Calculated properties

| Formula | Symmetry | System | Method | Remark | Result |
|---|---|---|---|---|---|
| Ba2TaO4 | I4/mmm | at 6 GPa | GGA-PBEsol | without LO-TO splitting | highest phonon wavenumber at q = 0 (without LO–TO splitting) 610 cm⁻¹ |
| tetragonal ordered Hf0.5Ti0.5SiO4 | I-4m2 | - | r²SCAN | - | first-order pressure coefficient of the electronic gap 23.2 meV/GPa; computed hydrostatic deformation potential of the gap (dE_g/dlnV) -5.44 eV; computed derivative of the smallest direct gap with respect to ln V -5.90 eV; bulk modulus (K) 234 GPa |
| melt-quenched amorphous O-In (40 at.% In, balance O) | - | silver replacing indium (AgIn) | HSE | this method failed its lab check; a learned potential made the glass | σ[ε(0/-1)] over sites, level referenced to the VBM 0.37 eV |
| orthorhombic ZnBiP14 | Pnma | - | HSE | - | computed bandgap energy 0.0 eV |
| NH4Mg3AlSi3O10(OH)2 | P21 | - | r²SCAN+U, scaled to measurement | - | Mn²⁺ emission energy (r2SCAN+U) 1.70 eV |
| orthorhombic Ba2Pd5Cu5 | Pmmm | - | r²SCAN | - | ρ × λ (worst axis) 20.4 ×10⁻¹⁶ Ω m² |
| tetragonal Ni2RuIr | I-4m2 | - | r²SCAN | - | ρ × λ (worst axis) 14.7 ×10⁻¹⁶ Ω m² |
| rhombohedral Ti2FeB6 | R-3m | - | SCAN | - | net spin moment 0.4 μ_B/atom |
| BaAg2MgV2O8 | P-3 | self-trapped hole | r²SCAN | - | E_ST 0.67 eV; level position above the VBM 1.68 eV; lattice deformation energy 1.01 eV; hopping energy barrier E_hop 0.31 eV |
| monoclinic IrBr2Cl | C2/m | - | r²SCAN+rVV10 | - | electron effective mass along a direction 3° from [101] 0.89 m_0; m_e* along b 2.3 m_0; electron effective mass along a direction 2° from [10−1] 3.5 m_0 |
| triclinic Ba3Nb5O14N | P1 | - | r²SCANh | - | volume per atom 14 Å³/atom |
| tetragonal Ti6ZnIn | P4/mmm | - | r²SCAN | - | volume-normalized absorption cross section of a small nanosphere in water (400–700 nm) 16 μm²/μm³; volume-normalized absorption cross section of a small nanosphere in water (700–1350 nm) 4.5 μm²/μm³ |
| CuAu3(100) on Cs2HgO2(001) | - | - | r²SCAN+rVV10 | - | shortest nearest-neighbour distance across the interface 3.52 Å; interfacial dipole shift 2.35 eV |
| fluorite-type PtSn2 | Fm-3m | - | r²SCAN | - | formation energy -0.4 eV per atom |
| Hg3MnTe4 | P-43m | - | r²SCAN+rVV10 | - | Curie–Weiss temperature -128 K |
| monoclinic Al4N2PAs | Cm | - | HSE | - | computed bandgap energy 0.0 eV |
| rhombohedral CaCdSbI | R-3m | - | r²SCAN+rVV10 | - | energy above the hull (EAH) 9 meV atom⁻¹; atomization energy per atom 2.99 eV per atom; mass density 5.01 g/cm^3; formation energy with SOC -1.038 eV per atom |
| monoclinic ZrRhP | P21/m | - | r²SCAN | - | average Bader charge of Zr 1.68 e; average Bader charge of Rh -0.61 e; average Bader charge of P -1.07 e |
| hexagonal NaNbMo3Se6S2 | P63/mmc | - | r²SCAN+rVV10 | - | mass density 5.38 g/cm^3; energy relative to competing phases 26 meV atom⁻¹; atomization energy per atom 4.66 eV per atom |
| cubic Cu2O | Pn-3m | defect pair of magnesium replacing copper and magnesium replacing copper (MgCu–MgCu) | HSE | - | total magnetisation (charge state +2) 0 μ_B |
| tetragonal Nb2CoRu5B2 | P4/mbm | - | r²SCAN | - | formation energy -0.4 eV per atom |
| hexagonal Nd3Tb3CrBiTe | P-6 | - | GGA-PBEsol | - | volume per atom 28 Å³/atom |
| cubic VCrMnSi | F-43m | - | r²SCAN | - | g(E_F) 0.53 per eV per atom |
| tetragonal BaPdSiGe2 | I4mm | +3% biaxial strain in the (100) plane | r²SCAN+SOC | - | electronic density of states near the Fermi level (within about 0.2 eV) 0.366 states/eV per atom; energy difference ΔE with respect to the unstrained lattice 12.97 meV atom⁻¹; average in-plane normal stress (+ tensile, − compressive) 3.077 GPa |